Zn2Ni3SbO8 [R-3m]
functional: r²SCAN
cell volume V (hexagonal axes): 447.3 Å³
number of atoms in the cell: 42
volume per atom: 10.65 Å³